{"formula": "NaCl-type calcium telluride", "case": "(210)-oriented surface, CaTe-terminated, with CaTe beneath", "xc": "r2SCAN+rVV10", "tensile surface stress averaged over directions [N/m]": 0.5}
{"formula": "Sc2GaN3", "sg": "P2/m", "xc": "r2SCAN meta-GGA", "energy of formation [eV/atom]": -1.49}